## Si2H(OH) [Cm]
the Bethe-Salpeter equation (on r²SCAN's bands) results
height of the first bright exciton above the lowest singlet: 0.000 meV